First-principles data

| Formula | Space group | Method | Reflectance (λ = 450 nm) [%] | Reflectance (λ = 550 nm) [%] | Reflectance (λ = 633 nm) [%] | Reflectance (λ = 650 nm) [%] |
|---|---|---|---|---|---|---|
| hexagonal Sc-Fe-In compound Sc$_{6}$FeIn$_{2}$ | P$\bar{6}$2m | r²SCAN | 45 | 41 | 46 | 46 |
| tetragonal Th-Zn compound ThZn$_{4}$ | I4/mmm | r²SCAN | 65 | 58 | 56 | 57 |
| KU2Se6 | Immm | r2SCAN+rVV10 | 31 | 34 | 35 | 35 |
| RbNi4As3 | P4/mmm | r²SCAN | 37 | 55 | 61 | 61 |
| Y3Pt2Zn3 | P-62m | r²SCAN | 49 | 56 | 62 | 63 |
| orthorhombic La-Ag compound La$_{3}$Ag$_{11}$ | Immm | r²SCAN | 51 | 62 | 65 | 65 |
| orthorhombic Ca-Mg-Zn compound Ca$_{3}$Mg$_{9}$Zn$_{2}$ | Immm | r²SCAN | 72 | 76 | 79 | 79 |
| cubic Co-Al compound Co$_{3}$Al | Fm$\bar{3}$m | r²SCAN | 51 | 63 | 77 | 77 |
| AlZr6N4 | Cmcm | r²SCAN | 50 | 48 | 56 | 57 |
| orthorhombic Rh-Pt compound Rh$_{2}$Pt | Pnma | r²SCAN | 77 | 81 | 82 | 82 |
| orthorhombic yttrium rhodium selenide Y$_{4}$RhSe$_{3}$ | Cmmm | r²SCAN | 35 | 34 | 24 | 22 |
| tetragonal W-Pd-Au compound WPd$_{2}$Au | P4/mmm | r²SCAN | 56 | 52 | 61 | 63 |
| monoclinic nickel aluminum silicide Ni$_{2}$AlSi | P2$_{1}$ | r²SCAN | 53 | 53 | 51 | 51 |
| hexagonal niobium phosphide Nb$_{12}$P$_{7}$ | P$\bar{6}$ | r²SCAN | 57 | 57 | 60 | 61 |
| tetragonal Ba-Ru-Zn-Ga compound BaRuZnGa$_{2}$ | P4/mmm | r²SCAN | 44 | 41 | 41 | 41 |
| cubic palladium titanium sulfide PdTi$_{2}$S$_{4}$ | Fd$\bar{3}$m | r²SCAN | 35 | 45 | 55 | 55 |